Computed values

Stillinger-Weber (force field) run on ordered Cd0.75Hg0.25Te (P3m1) finished: cell volume = 542.6 Å³, number of atoms in the cell = 16
PBE run on YInGa2O6 (P-3m1) finished: cell volume (Z = 1) = 123.7 Å³
PET-OMat-S (machine-learned potential) run on NbMnIrAl (F-43m) finished: cell volume = 230.1 Å³, number of atoms in the cell = 16
r2SCAN+rVV10 run on GaNbF6 (R-3) finished: cell volume (hexagonal axes, 24 atoms) = 343.9 Å³